SnFeTi (space group F-43m, No. 216) by r2SCAN meta-GGA (remark: doubtful) -> net magnetic moment 1.55 μB per formula unit
Al24MnCr (space group C2/m, No. 12) by GGA-PBE -> net magnetic moment 0.00 μB per formula unit
CdFe2SiO6 (space group P-3m1) by GGA-PBE (remark: another spin order may be lower) -> net magnetic moment 6.96 μB per formula unit
Ti2ClF7 (space group Cm, No. 8) by r2SCAN+rVV10 -> net magnetic moment 0.00 μB per formula unit
BiCO3F (space group P-6m2, No. 187) by r2SCAN meta-GGA -> net magnetic moment 0.00 μB per formula unit
Sn2CuY (space group Cmcm, No. 63) by r2SCAN meta-GGA -> net magnetic moment 0.00 μB per formula unit
AlInTl2P4 (space group I-4, No. 82) by r2SCAN meta-GGA -> net magnetic moment 0.00 μB per formula unit
HgEuRbSe3 (space group Cmcm, No. 63) by r2SCAN+rVV10 -> net magnetic moment 0.00 μB per formula unit
antimony arsenide (SbAs) (space group P63mc, No. 186) by HSE06 hybrid DFT -> net magnetic moment 0.00 μB per formula unit
HfRh2Cd (space group Fm-3m) by GGA-PBEsol -> net magnetic moment 0.00 μB per formula unit
Mn2CuAs2O8 (space group P-1, No. 2) by GGA-PBEsol (remark: other calculations of this phase find no net moment) -> net magnetic moment 9.00 μB per formula unit
YSbO4 (space group P2/c, No. 13) by r2SCAN meta-GGA -> net magnetic moment 0.00 μB per formula unit